{"compound": "Cs2GaH4F", "space_group": "P4/mmm", "method": "GGA-PBEsol", "unit cell volume (Z = 1) [Å³]": 155.8, "volume per atom [Å³]": 19.48}
{"compound": "Al2IrO6", "space_group": "P42/mnm", "method": "r²SCAN", "conventional cell volume [Å³]": 170.3, "number of atoms in the cell": 18, "volume per atom [Å³]": 9.460}
{"compound": "YRh2As", "space_group": "Pnma", "method": "r2SCAN+rVV10", "unit cell volume [Å³]": 273.6, "number of formula units Z": 4}
{"compound": "Ta10W", "space_group": "C2/m", "method": "r²SCAN", "volume of the unit cell [Å³]": 392.1, "number of atoms in the cell": 22}